Task: estimate the DFT-r2SCAN result for Dy2B4C (Immm, #71).
Answer: reflectance (450 nm) 39 %, reflectance (550 nm) 38 %, reflectance (633 nm) 50 % and reflectance (650 nm) 52 %

Q: What does AMSET without the carriers' screening of phonons (r2SCAN's bands fitted to HSE06's, with spin-orbit coupling) give for TlNaTe (P4/nmm, #129)?
A: The mobility of holes at 600 K by AMSET is 12 cm²/(V s), the peak power factor with holes at 600 K by AMSET is 19.7 μW/(cm K²), the Seebeck coefficient with 10¹⁹ holes per cm³ at 600 K by AMSET is 480 μV/K, the peak figure of merit with holes at 600 K for an assumed lattice is 0.78, the mobility of holes at 600 K by AMSET along the second-best axis is 17 cm²/(V s) and the rate at which polar phonons scatter holes in the pure crystal at 600 K is 283.7 per ps.

Q: What does DFT-r2SCAN give for PdCdTeO6 (P-31c, #163)?
A: The mean electron mass is 1.70 m_e.

Task: estimate the r2SCAN + SOC result for electrons in the conduction band of InAg2F5 (Cmcm, #63).
Answer: highest power factor over relaxation time (300 K) 3.0 ×10¹⁰ W/(m K² s), highest power factor over relaxation time (600 K) 8.5 ×10¹⁰ W/(m K² s) and highest power factor over relaxation time (900 K) 16 ×10¹⁰ W/(m K² s)

Q: What does DFT-HSE06 give for AlGeP (P3m1, #156)?
A: The volume is 21 Å³/atom.

Q: What does DFT-r2SCAN give for Ca4OCl6 (P6_3mc, #186)?
A: The rms displacement along one axis at 298 K (Ca) is 0.119 Å, the rms displacement along one axis at 298 K (O) is 0.098 Å and the rms displacement along one axis at 298 K (Cl) is 0.124 Å.

Q: What does DFT-r2SCAN give for PtRu5Ta6 (Immm, #71)?
A: The states at the Fermi level is 0.82 per eV per atom.

Task: estimate the DFT-r2SCAN result for Y4ScMg (P4/mmm).
Answer: unscreened plasma energy of free electrons 2.53 eV, least unscreened plasma energy over polarisations 1.54 eV, lowest plasmon 11.98 eV, plasmonic quality −ε1/ε2 at 633 nm 0.02, sunlight absorbed by an opaque piece 46 % and daylight through a 10 nm film 30 %

Q: What does r2SCAN+rVV10 give for K2Gd2Sb2Se9 (C2/m)?
A: The net moment is 0.0 μB/atom.

Task: estimate the DFT-HSE06 result for FeK2Se2 (Ibam, #72).
Answer: volume 29 Å³/atom

Q: What does DFT-PBEsol give for MoWHfTa (F-43m, #216) (remark: without LO-TO splitting)?
A: The top optical phonon is 198 cm-1.

Task: estimate the r2SCAN+rVV10 result for Ba4As2P (I-42d, #122).
Answer: elastic constant (C11) 66.2 GPa, elastic constant (C12) 22.4 GPa, elastic constant (C13) 20.0 GPa, elastic constant (C33) 64.1 GPa, elastic constant (C44) 9.8 GPa and elastic constant (C66) 13.8 GPa

Q: What does r2SCAN+rVV10 give for Nb3InTe3 (P2_1/m, #11)?
A: The electrons per atom (filled shells, In 5s) is 1.7, the band centre from the Fermi level (filled shells, In 5s) is -4.19 eV, the electrons per atom (filled shells, In 5p) is 1.4, the electrons per atom (filled shells, Nb 4d) is 4.3, the band centre from the Fermi level (filled shells, Nb 4d) is -2.13 eV and the electrons per atom (filled shells, Te 5s) is 1.7.

Task: estimate the r2SCAN+U result for Ti2FeMnO6 (P1, #1).
Answer: rms displacement at 298 K (Mn, a) 0.076 Å, rms displacement at 298 K (Mn, b) 0.078 Å, rms displacement at 298 K (Mn, c) 0.077 Å, rms displacement at 298 K (Fe, a) 0.074 Å, rms displacement at 298 K (Fe, b) 0.074 Å and rms displacement at 298 K (Fe, c) 0.074 Å

Q: What does r2SCAN with HSE06 band edges give for a H vacancy in pectolite (NaCa2Si3O9H)?
A: The emission width at 300 K (electron capture at charge 0) is 0.82 eV.

Task: estimate the DFT (LDA) result for Hf2CN (C2/m).
Answer: density of states within about 0.2 eV of the Fermi level 0.222 states/eV per atom

Q: What does DFT-r2SCAN give for Y3As2P (Fddd, #70)?
A: The mean Bader basin volume (Y) is 15.4 Å³, the mean Bader basin volume (As) is 33.3 Å³ and the mean Bader basin volume (P) is 31.8 Å³.

Q: What does r2SCAN+rVV10 with HSE06 band edges give for the 2D heterostructure SnS/PtS2?
A: The electron barrier from the lower sheet into the upper is 0.923 eV.

Q: What does r2SCAN+U give for Cr2Mg2O7 (P-1, #2)?
A: The elastic constant (C24) is 9.9 GPa, the elastic constant (C25) is -2.3 GPa, the elastic constant (C26) is 9.4 GPa, the elastic constant (C34) is 8.1 GPa, the elastic constant (C35) is -3.9 GPa and the elastic constant (C36) is -7.1 GPa.

Q: What does DFT-r2SCAN give for AlCuV2 (I4/mmm, #139)?
A: The reflectance (450 nm) is 58 %, the reflectance (550 nm) is 53 %, the reflectance (633 nm) is 53 % and the reflectance (650 nm) is 52 %.

Task: estimate the MACE-MPA-0 (machine-learned potential) result for FeMnCsCl6 (P-31c, #163) (remark: not the ground state).
Answer: transverse speed of sound in a polycrystal 1.639 km/s and elastic Debye temperature 170.9 K

Task: estimate the RPA, on RPBE's structures result for the (101) surface plane of SnCu2Te3 (Imm2, #44) (sites: 1) (remark: relaxed again to a volume 9% larger than its try's).
Answer: adsorption energy of OH in the RPA -0.11 eV, adsorption energy of OOH in the RPA 3.26 eV and adsorption energy of OH less that of OOH in the RPA -3.37 eV

Task: estimate the r2SCAN+rVV10 result for SrBaOTe (Cmcm, #63).
Answer: energy of formation -2.5 eV/atom

Task: estimate the DFT-r2SCAN result for RhNiLaGe2 (P4/nmm, #129).
Answer: nearest neighbours (Ni–Ge) 2.43 Å, nearest neighbours (Rh–Ge) 2.49 Å and nearest neighbours (La–Ge) 3.18 Å